First-principles data

SnAsO4 (I-4m2) was studied in LAK (remark: doubtful: it includes the strain energy of another functional's geometry), where its formation energy equals -1.39 eV/atom.
PtZnAgSb (F-43m) was studied in SevenNet-0 (machine-learned potential), where its formation energy equals -0.02 eV/atom.
Within DFT-PBEsol, B6PAs3Sb2 (P3m1) is found to have a formation energy of 0.13 eV/atom.
ordered CaSe0.75Te0.25 (I4/mmm) was studied in DFT-PBEsol, where its formation energy equals -1.93 eV/atom.
Within r2SCAN+rVV10, AsTeSe (C2/m) is found to have a formation energy of -0.04 eV/atom.
Pb2Cd3SnS6 (P3m1) was studied in DFT-r2SCAN, where its formation energy equals -0.65 eV/atom.
Within DFT-r2SCAN, HfNb (P2_1/m) is found to have a formation energy of 0.07 eV/atom.
Within DFT-r2SCAN, Y2ScP3 (P-3m1) is found to have a formation energy of -1.79 eV/atom.
barium hexafluorophosphate (Ba(PF6)2) (P1) was studied in r2SCAN+rVV10, where its formation energy equals -3.18 eV/atom.
Mn2In2O7 (Fd-3m) was studied in DFT-r2SCAN, where its formation energy equals -1.95 eV/atom.
Within DFT-PBEsol, RbRhSe2 (R-3m) is found to have a formation energy of -0.71 eV/atom.
Ca2HfS4 (Pbam) was studied in DFT-r2SCAN, where its formation energy equals -2.16 eV/atom.